## BiTb7O12 [Pcca]
the study of doping limits (r2SCAN, against HSE06's band edges) results
p-type Fermi level limit above Ev: 0.11 eV
E_CBM − E_pin for n-type doping: 1.86 eV

## MoSeS [P-6m2]
the study of doping limits (r2SCAN+rVV10, against HSE06's band edges) results
p-type Fermi level limit above Ev: -1.18 eV
E_CBM − E_pin for n-type doping: -1.33 eV

## YSbSe3 [Pnma]
the study of doping limits (r2SCAN+rVV10, against HSE06's band edges) results
p-type Fermi level limit above Ev: -0.13 eV
E_CBM − E_pin for n-type doping: 0.95 eV
max(n-type doping limit below CBM, p-type doping limit above VBM): 0.95 eV

## chalcopyrite SnBeAs2 [I-42d]
the study of doping limits (r2SCAN, against HSE06's band edges) results
p-type Fermi level limit above Ev: -0.37 eV
E_CBM − E_pin for n-type doping: 0.09 eV

## InSbSe [C2/m]
the study of doping limits (r2SCAN+rVV10, against HSE06's band edges) results
p-type Fermi level limit above Ev: -0.05 eV